Calculated properties

compound, symmetry, system, method, result
Mg₂RhAg, No. 123, -, r2SCAN, interband contribution to ε2 at 3 eV 9.4; interband contribution to ε2 at 5 eV 3.0
ZrRh₂Si₂, No. 139, -, r2SCAN, formation energy -1.05 eV/atom
C₁₆H₁₇AlBrNS, No. 2, -, r2SCAN+rVV10, average electron effective mass 5.20 m₀
CsLiHgSe₂, No. 119, -, r2SCAN+rVV10, "basal-plane hole effective mass 1.4 m₀; c-axis hole mass mh,c 0.58 m₀"
Na₂Ca(SO₄)₂, No. 15, -, r2SCAN, "single-axis rms displacement u_rms (Na, 0 K) 0.072 Å; single-axis rms displacement u_rms (Ca, 0 K) 0.051 Å; single-axis rms displacement u_rms (S, 0 K) 0.045 Å; single-axis rms displacement u_rms (O, 0 K) 0.066 Å"
Ag₃BiSe₄, No. 121, -, r2SCAN, λe-ph 0.55; percentage of the electron-phonon coupling constant λ from the three lowest branches 28 %; Tc 0.59 K; superconducting critical temperature Tc (anisotropic calculation) 0.69 K; McMillan superconducting critical temperature 0.73 K; Tc^AD 0.75 K
Sc₂NiIn, No. 225, "(110) surface, spin polarization neglected", PBEsol, surface energy γ 1.11 J/m2
Y₂PdAuAl₄, No. 38, -, r2SCAN, first-neighbor distance r(Pd–Al) 2.59 Å; first-neighbor distance r(Au–Al) 2.63 Å; first-neighbor distance r(Y–Pd) 2.90 Å; first-neighbor distance r(Y–Au) 2.93 Å